At the linear response in r2SCAN level, SrAgAu4 (space group F-43m) shows a r2SCAN electron-phonon coupling strength of 0.41.

According to linear response in r2SCAN, NbRu2Zn (space group Fm-3m) has a r2SCAN electron-phonon coupling strength of 0.49.

At the linear response in r2SCAN level, SrPtPb (space group Pnma) shows a r2SCAN electron-phonon coupling strength of 0.39.

According to linear response in r2SCAN, ordered Li2BeGe0.5Si0.5 (space group P-6m2) has a r2SCAN electron-phonon coupling strength of 0.24.

According to linear response in r2SCAN, Pt5HgSi (space group P4/mmm) has a r2SCAN electron-phonon coupling strength of 0.48.